Simulation summary

When gamma′-Ni3Al (Pm-3m) (+1% uniaxial strain along [001]) is calculated with DFT-HSE06, the wavenumber of the lowest-lying optical phonon at the Brillouin zone centre (negative if imaginary) is 212.6 cm^-1. We ran DFT-r2SCAN on MgCdGe2P4 (I-4) and found that its elastic stiffness constant C11 is 112 GPa, its elastic stiffness constant C12 is 53.2 GPa, its elastic stiffness constant C13 is 58.3 GPa, its elastic stiffness constant C33 is 94.1 GPa, its elastic stiffness constant C44 is 50.8 GPa and its elastic stiffness constant C66 is 46.2 GPa. When Ti3ZnB4 (Pmmm) is calculated with DFT-r2SCAN, the DOS at EF is 0.18 per eV per atom. We ran DFT-r2SCAN on Mg16WAl12 (R3m) and found that its DOS at EF is 0.35 per eV per atom. When Cl_S (site 4 of 7) in Hf3TaS7Se (P3m1) (1 out of 28) is calculated with PET-OMat-S (machine-learned potential) (remark: doubtful: it includes the strain energy of another functional's geometry), the energy of substitution is -0.9 eV. We ran r²SCAN+rVV10 with HSE06 band edges on O on Sb's site in Ca6Sb2AsP (P21/c) and found that its donor level (0/+) above Ev is 1.14 eV, its donor level (0/+) below Ec is 0.56 eV, its acceptor level (-/0) above Ev is 1.64 eV and its acceptor level (-/0) below Ec is 0.06 eV. When AcMgGeI (R-3m) is calculated with r²SCAN+rVV10, the energy separation between the two highest valence bands is 0.00 eV. When LaSeF (P63/mmc) (T/K = 600) is calculated with DFT-r2SCAN, the κL along a is 2.4 W/(m·K), the lattice thermal conductivity κl in the b direction is 2.4 W/(m·K) and the lattice thermal conductivity along [001] is 2.2 W/(m·K). When L10 VPt (biaxially strained by +1% in the (001) plane) is calculated with DFT-r2SCAN, the N(E) within ~0.2 eV of EF is 0.661 states/eV per atom, the Fermi velocity averaged over the Fermi surface is 4.614 10⁵ m/s, the strain energy is 4.796 meV atom⁻¹ and the mean in-plane stress σ∥ (positive = tensile) is 5.209 GPa. When LaMg3Rh8 (R3m) is calculated with DFT-r2SCAN, the computed E_gap is 0.0 eV. We ran DFT-r2SCAN on LaNi2GeAs (P4/nmm) and found that its average QTAIM charge of La is 1.54 e, its average QTAIM charge of Ni is -0.26 e, its average QTAIM charge of Ge is -0.23 e and its average QTAIM charge of As is -0.79 e. We ran r²SCAN with HSE06 band edges on Ti_Nb in ilmenite-type LiNbO3 (R-3) and found that its double donor level (+/2+) below Ec is 4.61 eV. We ran DFT-r2SCAN on the (11-2) surface of Sr2RhHfO6 (P21/c) and found that its WF is 5.2 eV. When TiRhCu2 (P4/nmm) is calculated with DFT (LDA), the formation enthalpy is -0.3 eV atom⁻¹. We ran r²SCAN+U on CoSc2O4 (Fd-3m) and found that its shear modulus is 75.2 GPa, its Young's modulus (Y) is 196 GPa, its Poisson coefficient is 0.30, its crystal density is 4.22 g/cc, its K is 165 GPa and its elastic anisotropy index Aᵁ is 0.31. We ran mBEEF on a neutral B interstitial in Mg2Ni3B (R-3m) (24-atom cell, from the pure elements) (remark: doubtful: it includes the strain energy of another functional's geometry) and found that its E_f is 0.7 eV.